Compound & Symmetry & Case & Theory & Remark & Result \\
\hline
Ti5TaSb2 & P-4m2 & neutral Sb vacancy, 32-atom cell, from the pure elements & r2SCAN+SOC & doubtful: it includes the strain energy of another functional's geometry & energy of formation 4.5 eV \\
tetragonal CuFeRhS$_{4}$ & #91 & - & r²SCAN & - & electron occupation of the 3d subshell per copper atom 9.6; copper 3d band centre (filled states only, valence band top at zero) -2.48 eV; electron occupation of the 3d subshell per iron atom 6.4; iron 3d band centre (filled states only, valence band top at zero) -3.13 eV; electron occupation of the 4d subshell per rhodium atom 7.8; rhodium 4d band centre (filled states only, valence band top at zero) -2.92 eV \\